Formula  Space group  Case  Theory  Lowest optical-branch frequency at the BZ center (negative for an imaginary mode) [1/cm]
MnSiO₃  R3̄  +1.6% biaxial strain in (0001), no Poisson relaxation  r2SCAN  164.0
TaPt  P4/nmm  (100)-plane biaxial strain: -3%  EAM (force field)  85.62